First-principles data

Crystal	Symmetry	Case	Functional	Remark	Result
alpha-Al2O3	R-3c	Ca on Al's site next to Cl on O's site	HSE06	-	pair binding energy for (Ca_Al–Cl_O)^+2 formed from Ca_Al^+1 + Cl_O^+1 (positive if bound) 0.54 eV; pair binding energy for (Ca_Al–Cl_O)^+1 formed from Ca_Al^0 + Cl_O^+1 (positive if bound) 0.87 eV; pair binding energy for (Ca_Al–Cl_O)^0 formed from Ca_Al^-1 + Cl_O^+1 (positive if bound) 1.02 eV
α-quartz germanium dioxide	P3121, No. 152	hafnium dopant on a germanium site neighboring an yttrium dopant on a germanium site	HSE06	Hf_Ge–Y_Ge(0) is lower with its parts further apart; Y_Ge can rearrange into a lower defect	pair binding energy for neutral defects (positive if bound) 0.20 eV
ordered Hf0.5Zr0.5O2	Pc, No. 7	lanthanum dopant on a hafnium site neighboring an yttrium dopant on a hafnium site, an ordered alloy	PBE0	-	pair binding energy for (La_Hf–Y_Hf)^0 formed from La_Hf^0 + Y_Hf^0 (positive if bound) 0.82 eV; pair binding energy for (La_Hf–Y_Hf)^-2 formed from La_Hf^-1 + Y_Hf^-1 (positive if bound) -0.18 eV
zircon-type ZrSiO4	-	phosphorus dopant on a silicon site neighboring a phosphorus dopant on a silicon site	PBE0	-	pair binding energy for (P_Si–P_Si)^+2 formed from P_Si^+1 + P_Si^+1 (positive if bound) -0.24 eV; pair binding energy for (P_Si–P_Si)^0 formed from P_Si^-1 + P_Si^+1 (positive if bound) 0.25 eV; pair binding energy for (P_Si–P_Si)^-2 formed from P_Si^-1 + P_Si^-1 (positive if bound) -0.17 eV